Calculated properties

GGA-PBEsol predicts that orthorhombic VCu (space group Cmmm) has a unit-cell volume (Z = 4) of 98.37 Å³.
MACE-MPA-0 (machine-learned potential) predicts that GaAl3N4 (space group Pm) has a unit-cell volume (8 atoms) of 87.49 Å³.
r²SCAN gives rhombohedral HgZn3S3Se (space group R3m) a unit-cell volume (hexagonal axes) of 524.1 Å³ and a number of atoms in the cell of 24.
GGA-PBEsol gives Fe2InO (space group I41/amd) (remark: not the ground state) a unit-cell volume of 244.3 Å³ and a number of formula units Z of 4.
GGA-PBEsol predicts that Al8NbMo3N16H8 (space group P63/mmc) has a unit-cell volume (72 atoms) of 683.3 Å³ and a volume per atom of 9.490 Å³.
GGA-PBEsol predicts that orthorhombic VTi3Si4 (space group Pmmm) has a unit-cell volume of 110.1 Å³, a number of formula units Z of 1 and a volume per atom of 13.76 Å³.
WC predicts that high quartz (SiO2) has a unit-cell volume (Z = 3) of 124.8 Å³ and a volume per atom of 13.87 Å³.
MACE-MPA-0 (machine-learned potential) predicts that CdMnSe2 (space group Pmm2) (remark: not the ground state) has a unit-cell volume of 338.8 Å³, a number of atoms in the cell of 12 and a volume per atom of 28.24 Å³.
r2SCAN-L gives CoSn (space group Pm-3m) a unit-cell volume of 31.21 Å³, a number of atoms in the cell of 2 and a volume per atom of 15.61 Å³.
PET-MAD-S 1.6 (machine-learned potential) gives Cu2SnSb (space group P-6m2) a unit-cell volume (4 atoms) of 76.05 Å³.
HSE gives InGaP2 (space group Cm) a unit-cell volume (16 atoms) of 366.6 Å³ and a volume per atom of 22.91 Å³.
WC gives 3C-AlN a unit-cell volume (8 atoms) of 84.50 Å³.